DFT results

monoclinic SnTaK3As4 (space group P2_1) by r2SCAN meta-GGA → total spin moment 0.00 μB/formula unit
cubic Pd2Zr4N (space group Fd-3m) by r2SCAN meta-GGA → total spin moment 0.00 μB/formula unit
orthorhombic PbSnFe (space group Ima2) by mBEEF (remark: another spin order may be lower) → total spin moment 2.72 μB/formula unit
orthorhombic TaAgK2Te4 (space group Fddd) by r²SCAN+rVV10 → total spin moment 0.00 μB/formula unit
CaNbO3 (space group Pnma) by r²SCAN+rVV10 → total spin moment 0.00 μB/formula unit
tetragonal PbNi2Ca (space group P4mm) by r2SCAN meta-GGA (remark: the magnetic order is undecided) → total spin moment 1.2 μB/formula unit
InCrO2 (space group R-3m) by HSE06 hybrid DFT (remark: other calculations of this phase find no net moment) → total spin moment 3.0 μB/formula unit
monoclinic TaS3 (space group P2_1/m) by r²SCAN+rVV10 → total spin moment 0.00 μB/formula unit
Co4Ni (space group I4/m) by MS0 → total spin moment 7.82 μB/formula unit
monoclinic Hf2La2O7 (space group P2_1) by HSE06 hybrid DFT → total spin moment 0.00 μB/formula unit
Sr2MnFeO6 (space group P4/mmm) by DFT (PBEsol) (remark: other calculations of this phase find no net moment) → total spin moment 6.74 μB/formula unit
tetragonal TcRb2Br2Cl4 (space group I4/mmm) by r²SCAN+rVV10 → total spin moment 0.00 μB/formula unit